Calculated properties

| Formula | Functional | Band offset CBM(Mg$_{0.25}$Zn$_{0.75}$O) − CBM(Mg$_{0.125}$Zn$_{0.875}$O) [eV] | Calculated band gap E$_{g}$ of Mg$_{0.125}$Zn$_{0.875}$O [eV] | Calculated band gap E$_{g}$ of Mg$_{0.25}$Zn$_{0.75}$O [eV] |
|---|---|---|---|---|
| interface of MgZnO (Mg fraction 0.125) with MgZnO (Mg fraction 0.25) grown on ZnO(0001) | HSE06 + SOC | 0.179 | 2.743 | 3.037 |